* hexagonal chromium aluminum boride (Cr2AlB6) (#191): DFT (r2SCAN) log-log slope of magnetic moment versus volume 1.78, K 224 GPa
* LuNi7O12 (Im-3): r2SCAN+U log-log slope of magnetic moment versus volume 1.44, K 210 GPa